{"formula": "delafossite AgInO2", "sg": "R-3m", "xc": "DFT (r2SCAN)", "volume of the conventional unit cell (hexagonal axes, 12 atoms) [Å³]": 177.7}
{"formula": "Ga2Al3S8", "sg": "C2/m", "xc": "hybrid DFT (HSE06)", "volume of the conventional unit cell [Å³]": 482.6, "number of formula units Z": 2}
{"formula": "TaWMo2N4", "sg": "Pmm2", "xc": "DFT-PBEsol", "volume of the conventional unit cell (8 atoms) [Å³]": 81.00}
{"formula": "Sc2GeS4", "sg": "Pnma", "xc": "DFT (r2SCAN)", "volume of the conventional unit cell (28 atoms) [Å³]": 593.6}
{"formula": "SrMn4Ga12", "sg": "Im-3m, no. 229", "xc": "DFT-PBE", "volume of the conventional unit cell [Å³]": 796.6, "number of atoms in the cell": 34}
{"formula": "zirconia", "sg": "P4_2/nmc, no. 137", "xc": "SevenNet-0 (machine-learned potential)", "volume of the conventional unit cell (Z = 2) [Å³]": 70.51}
{"formula": "TlInTeS", "sg": "R3m", "xc": "DFT (r2SCAN)", "volume of the conventional unit cell (hexagonal axes) [Å³]": 343.1, "number of atoms in the cell": 12}
{"formula": "Rb2FeO3", "sg": "Cmcm, no. 63", "xc": "r2SCAN+U", "volume of the conventional unit cell [Å³]": 481.0, "number of formula units Z": 4, "volume per atom [Å³]": 20.04}